Calculated properties

Q: What does r2SCAN+SOC give for electrons in MgHgCd2S4 [I-42m]?
A: The maximum power factor divided by relaxation time at 300 K is 1.7 ×10¹⁰ W/(m K² s), the maximum power factor divided by relaxation time at 600 K is 4.7 ×10¹⁰ W/(m K² s) and the maximum power factor divided by relaxation time at 900 K is 8.4 ×10¹⁰ W/(m K² s).

Task: estimate the HSE06+SOC result for electrons in ZnIn2SnP4 [I-42m].
Answer: maximum power factor divided by relaxation time at 300 K 3.7 ×10¹⁰ W/(m K² s), maximum power factor divided by relaxation time at 600 K 15 ×10¹⁰ W/(m K² s) and maximum power factor divided by relaxation time at 900 K 35 ×10¹⁰ W/(m K² s)

Task: estimate the HSE06+SOC result for electrons in SnTa2O6 [C2/c].
Answer: maximum power factor divided by relaxation time at 300 K 19 ×10¹⁰ W/(m K² s), maximum power factor divided by relaxation time at 600 K 24 ×10¹⁰ W/(m K² s) and maximum power factor divided by relaxation time at 900 K 25 ×10¹⁰ W/(m K² s)

Task: estimate the HSE06+SOC result for valence-band holes in elpasolite AlNaRb2F6 [Fm-3m, no. 225] (remark: The holes are so heavy that they may hop rather than move in bands, which the calculation assumes).
Answer: maximum power factor divided by relaxation time at 300 K 22 ×10¹⁰ W/(m K² s), maximum power factor divided by relaxation time at 600 K 22 ×10¹⁰ W/(m K² s) and maximum power factor divided by relaxation time at 900 K 19 ×10¹⁰ W/(m K² s)

Q: What does r2SCAN+SOC give for free carriers (electrons) in monoclinic Al2Ge2O7 [P2_1/c, no. 14]?
A: The maximum power factor divided by relaxation time at 300 K is 2.6 ×10¹⁰ W/(m K² s), the maximum power factor divided by relaxation time at 600 K is 7.2 ×10¹⁰ W/(m K² s) and the maximum power factor divided by relaxation time at 900 K is 13 ×10¹⁰ W/(m K² s).

Q: What does r2SCAN+SOC give for free carriers (electrons) in cubic InIrRuTi [F-43m, no. 216] (remark: The undoped crystal's own electrons and holes change the coefficient by 10 μV/K or more up to 10²¹ per cm³ at 300 K, up to 10²¹ at 600 K and up to 10²¹ at 900 K, and the second set's often at heavier doping and lower temperature too. Those values, of which some even have their sign reversed, hang on the overlap, and on giving electrons and holes the same relaxation time. HSE06 gives these bands a gap of 0.26 eV)?
A: The maximum power factor divided by relaxation time at 300 K is 20 ×10¹⁰ W/(m K² s), the maximum power factor divided by relaxation time at 600 K is 43 ×10¹⁰ W/(m K² s) and the maximum power factor divided by relaxation time at 900 K is 36 ×10¹⁰ W/(m K² s).

Q: What does r2SCAN+SOC give for valence-band holes in monoclinic LaAs2P [Pm, no. 6] (remark: The undoped crystal's own electrons and holes change the coefficient by 10 μV/K or more up to 10¹⁹ per cm³ at 300 K, up to 10²⁰ at 600 K and up to 10²¹ at 900 K, and the second set's often at heavier doping and lower temperature too. Those values, of which some even have their sign reversed, hang on the overlap, and on giving electrons and holes the same relaxation time. r2SCAN can close a real gap. HSE06 gives these bands no gap)?
A: The maximum power factor divided by relaxation time at 300 K is 33 ×10¹⁰ W/(m K² s), the maximum power factor divided by relaxation time at 600 K is 73 ×10¹⁰ W/(m K² s) and the maximum power factor divided by relaxation time at 900 K is 89 ×10¹⁰ W/(m K² s).

Q: What does HSE06+SOC give for electrons in CaSn2S3 [I4/mmm]?
A: The maximum power factor divided by relaxation time at 300 K is 13 ×10¹⁰ W/(m K² s), the maximum power factor divided by relaxation time at 600 K is 24 ×10¹⁰ W/(m K² s) and the maximum power factor divided by relaxation time at 900 K is 37 ×10¹⁰ W/(m K² s).

Task: estimate the HSE06+SOC result for holes in TiTa(PO4)3 [R3c] (remark: The holes are so heavy that they may hop rather than move in bands, which the calculation assumes).
Answer: maximum power factor divided by relaxation time at 300 K 8.5 ×10¹⁰ W/(m K² s), maximum power factor divided by relaxation time at 600 K 10 ×10¹⁰ W/(m K² s) and maximum power factor divided by relaxation time at 900 K 11 ×10¹⁰ W/(m K² s)

Q: What does HSE06+SOC give for valence-band holes in trigonal Ag2BaS2 [P-3m1, no. 164]?
A: The maximum power factor per unit relaxation time (PF/τ) for Seebeck magnitudes ≥ 100 μV/K at 300 K is 18 ×10¹⁰ W/(m K² s).

Q: What does r2SCAN+SOC give for holes in Sn2O3 [R-3]?
A: The maximum power factor per unit relaxation time (PF/τ) for Seebeck magnitudes ≥ 100 μV/K at 600 K is 10 ×10¹⁰ W/(m K² s).

Task: estimate the r2SCAN+SOC result for free carriers (electrons) in monoclinic Sr2CN2Cl2 [C2/m, no. 12].
Answer: maximum power factor divided by relaxation time at 300 K 11 ×10¹⁰ W/(m K² s), maximum power factor divided by relaxation time at 600 K 24 ×10¹⁰ W/(m K² s) and maximum power factor divided by relaxation time at 900 K 35 ×10¹⁰ W/(m K² s)